Simulation summary

With r²SCAN, we obtain for intermetallic Mg₂PdIn (No. 123) a NN Mg–Pd separation of 2.73 Å and a NN Mg–In separation of 3.15 Å.

Calculations on CuPt-ordered GaAlAs2 (R3m) (at 300 K) with r²SCAN yield a 3rd-order/2nd-order force ratio in percent for thermal displacements with classical statistics of 16, a percentage of the inverse lifetime of heat-carrying phonons due to four-phonon collisions of 10 and a percent of lattice heat conduction due to interband phonon tunneling of 0.00.

With HSE, we obtain for Ba2SnAs2 (P21/c) a computed energy band gap of 0.81 eV.

With r²SCAN, we obtain for intermetallic Ca₂Rh (No. 225) a formation enthalpy of -0.23 eV atom⁻¹.

Calculations on LiTlY₂S₄ (lithium thallium yttrium sulfide) (No. 63) with r²SCAN yield an average volume per atom of 23.6 Å³/atom.

With r²SCAN, we obtain for the (100) surface of MgPdAgGa (F-43m) (ending in half a plane of PdAg over MgGa) a specific surface energy of 1.31 J m⁻².

With r²SCAN, we obtain for CdNiIO6 (P-31c) a formation enthalpy of -0.79 eV atom⁻¹.

With DFT-LDA, we obtain for urea phase IV (CH₄N₂O) (under 1 GPa) (remark: doubtful) an effective mass of electrons of 2.61 m_0.

With r²SCAN+D3(BJ), we obtain for Cl (Cmce) (at 2 GPa) a lowest Γ-point phonon frequency excluding acoustic modes (imaginary reported as negative) of 58.48 cm⁻¹.

With r²SCAN, we obtain for lutetium hydride oxide (LuHO) (No. 216) a mean Lu Bader volume of 12.2 Å³, a mean O Bader volume of 13.9 Å³ and a mean H Bader volume of 7.9 Å³.

With r²SCAN, we obtain for SnNb₃Se₆ (tin niobium selenide) (No. 182) a V_zz at the Sn nucleus of 0.07 ×10²¹ V/m², a Sn quadrupolar asymmetry parameter η_Q of 0.00, a V_zz at the Se nucleus of 6.97 ×10²¹ V/m² and a Se quadrupolar asymmetry parameter η_Q of 0.39.

With r²SCAN+U, we obtain for PtVO₄ (platinum vanadium oxide) (No. 65) a computed smallest valence-to-conduction band separation at the same k-point of 0.12 eV.